Simulation summary

When a phosphorus self-interstitial (Pᵢ) in ordered Ga₀.₇₅Al₀.₂₅P (P4̄3m) (at the chemical potential limit most favorable to the defect) is calculated with r2SCAN with HSE06 band edges, the formation energy with Fermi level at valence band top (charge +3) is 2.88 eV, the formation energy with Fermi level at valence band top (charge +2) is 2.79 eV, the formation energy with Fermi level at valence band top (charge +1) is 2.62 eV, the formation energy with Fermi level at valence band top (charge 0) is 3.74 eV and the formation energy with Fermi level at valence band top (charge -1) is 5.02 eV.

We ran r2SCAN+rVV10 on La4BiSbAs2 (P2/m) and found that its elastic constant (C46) is 18.1 GPa.

As measured, unstrained Ti3AlC2 (MAX phase, P63/mmc) has a band gap of 0 eV (a metal, no gap). We ran r2SCAN+D3(BJ) on titanium aluminium carbide 312 MAX phase (under +1.5% shear between [11̄00] and [0001]) and found that its theoretical band gap is 0.00 eV.

We ran HSE06+SOC on MgSiAsP (Cc) and found that its undoped conductivity over relaxation time (900 K) is 4.4e-05 ×10¹⁸ per Ω m s.

When InGa₂Se₄ (P4̄2m) is calculated with BEEF-vdW, the volume is 29.4 Å³/atom.

When Pd3Bi (P63/mmc) is calculated with DFT (r2SCAN), the quadrupole coupling size (Bi) is 95.9 MHz and the highest NQR line (Bi) is 16.0 MHz.

When magnesium thioindate (Fd3̄m) is calculated with hybrid DFT (HSE06), the theoretical least direct gap is 2.75 eV.

We ran DFT (r2SCAN) on CoRuP (P4/nmm) and found that its site moments (Co) is 1.03 μB, its site moments (Ru) is 0.81 μB and its site moments (P) is -0.03 μB.